First-principles data

Rh₃ErB₂ [#191] by DFT (r2SCAN) → electric field gradient (EFG) Vzz at rhodium nuclei 7.10 ×10²¹ V/m², asymmetry parameter of the electric field gradient at Rh 0.78, electric field gradient (EFG) Vzz at boron nuclei -0.47 ×10²¹ V/m², asymmetry parameter of the electric field gradient at B 0.00, B quadrupolar coupling magnitude 0.461 MHz, highest NQR transition frequency for B 0.231 MHz
MnZn₃Se₄ [#215] by DFT (r2SCAN) → electric field gradient (EFG) Vzz at zinc nuclei -1.26 ×10²¹ V/m², asymmetry parameter of the electric field gradient at Zn 0.01, Zn quadrupolar coupling magnitude 3.72 MHz, highest NQR transition frequency for Zn 1.12 MHz, electric field gradient (EFG) Vzz at manganese nuclei 0.017 ×10²¹ V/m², asymmetry parameter of the electric field gradient at Mn 0.00
RhSe₄ [#14] by r2SCAN+rVV10 → electric field gradient (EFG) Vzz at rhodium nuclei -4.27 ×10²¹ V/m², asymmetry parameter of the electric field gradient at Rh 0.42
C₁₂H₁₀B₂N₂O₂ [#14] by r2SCAN+rVV10 → electric field gradient (EFG) Vzz at boron nuclei 2.68 ×10²¹ V/m², asymmetry parameter of the electric field gradient at B 0.91, B quadrupolar coupling magnitude 2.63 MHz, highest NQR transition frequency for B 1.48 MHz, electric field gradient (EFG) Vzz at oxygen nuclei 12.8 ×10²¹ V/m², asymmetry parameter of the electric field gradient at O 0.08
GaCrRh₂ [#123] by DFT (r2SCAN) → electric field gradient (EFG) Vzz at gallium nuclei 2.66 ×10²¹ V/m², asymmetry parameter of the electric field gradient at Ga 0.00, Ga quadrupolar coupling magnitude 11.0 MHz, highest NQR transition frequency for Ga 5.50 MHz
CdCeCsS₃ [#63] by r2SCAN+rVV10 → electric field gradient (EFG) Vzz at cesium nuclei 4.24 ×10²¹ V/m², asymmetry parameter of the electric field gradient at Cs 0.28, Cs quadrupolar coupling magnitude 0.352 MHz, highest NQR transition frequency for Cs 0.075 MHz, electric field gradient (EFG) Vzz at cadmium nuclei -9.03 ×10²¹ V/m², asymmetry parameter of the electric field gradient at Cd 0.16
K₄AsBr [#141] by r2SCAN+rVV10 → electric field gradient (EFG) Vzz at potassium nuclei -2.93 ×10²¹ V/m², asymmetry parameter of the electric field gradient at K 0.39, K quadrupolar coupling magnitude 4.28 MHz, highest NQR transition frequency for K 2.19 MHz, electric field gradient (EFG) Vzz at arsenic nuclei -1.97 ×10²¹ V/m², asymmetry parameter of the electric field gradient at As 0.00
Ir₂RuLa₆Br₃ [#12] by r2SCAN+rVV10 → electric field gradient (EFG) Vzz at ruthenium nuclei -7.22 ×10²¹ V/m², asymmetry parameter of the electric field gradient at Ru 0.06, Ru quadrupolar coupling magnitude 80.3 MHz, highest NQR transition frequency for Ru 24.1 MHz
CrPdBa₂O₆ [#164] by DFT (r2SCAN) → electric field gradient (EFG) Vzz at barium nuclei 11.3 ×10²¹ V/m², asymmetry parameter of the electric field gradient at Ba 0.00, Ba quadrupolar coupling magnitude 64.2 MHz, highest NQR transition frequency for Ba 32.1 MHz, electric field gradient (EFG) Vzz at chromium nuclei 8.98 ×10²¹ V/m², asymmetry parameter of the electric field gradient at Cr 0.00
barium copper tin sulfide (BaCu₂SnS₄) [#5] by DFT (r2SCAN) → electric field gradient (EFG) Vzz at barium nuclei 6.18 ×10²¹ V/m², asymmetry parameter of the electric field gradient at Ba 0.76, Ba quadrupolar coupling magnitude 35.2 MHz, highest NQR transition frequency for Ba 19.3 MHz, electric field gradient (EFG) Vzz at copper nuclei 9.51 ×10²¹ V/m², asymmetry parameter of the electric field gradient at Cu 0.50
Ga₂Au₂Mg₃ [#65] by DFT (r2SCAN) → electric field gradient (EFG) Vzz at gallium nuclei 8.27 ×10²¹ V/m², asymmetry parameter of the electric field gradient at Ga 0.64, Ga quadrupolar coupling magnitude 34.2 MHz, highest NQR transition frequency for Ga 18.2 MHz
Y4BiS2 [Cmcm] by r2SCAN+rVV10 → electric field gradient (EFG) Vzz at bismuth nuclei -33.9 ×10²¹ V/m², asymmetry parameter of the electric field gradient at Bi 0.63, Bi quadrupolar coupling magnitude 346 MHz, highest NQR transition frequency for Bi 55.8 MHz, electric field gradient (EFG) Vzz at sulfur nuclei -1.57 ×10²¹ V/m², asymmetry parameter of the electric field gradient at S 0.94